Computed values

BaAg$_2$Se$_2$ (P$\bar{3}$m1); HSE; computed direct band gap: 1.61 eV; computed E$_{gap}$ with SO coupling: 1.52 eV
SrBiO3 (P21/c); HSE; computed direct band gap: 2.02 eV; computed E$_{gap}$ with SO coupling: 1.06 eV; computed direct band gap with SOC: 1.91 eV
AgTi(SO$_4$)$_2$ (C2/m); r2SCAN+U; computed direct band gap: 1.98 eV
Na3Ga3As4O12 (I-43d); HSE; computed direct band gap: 5.47 eV
RbAgSn2Br6 (R3); HSE; computed direct band gap: 2.66 eV; computed E$_{gap}$ with SO coupling: 2.37 eV; computed direct band gap with SOC: 2.45 eV
FeCrIrO$_6$ (P$\bar{3}$1c); HSE; computed direct band gap: 0.69 eV
calcite-type AlBO3 (R-3c); r²SCAN; computed direct band gap: 6.95 eV
ordered MgI$_{0.5}$Cl$_{1.5}$ (P$\bar{3}$m1); HSE; computed direct band gap: 5.80 eV; computed E$_{gap}$ with SO coupling: 5.48 eV; computed direct band gap with SOC: 5.54 eV